Simulation summary

compound, symmetry, method, valence spin splitting [meV], valence spin splitting coefficient α [eV Å], conduction spin splitting [meV], conduction spin splitting coefficient α [eV Å]
Rb5O2Br, Cmcm, r2SCAN + SOC, 0.00, 0.00, 0.00, 0.00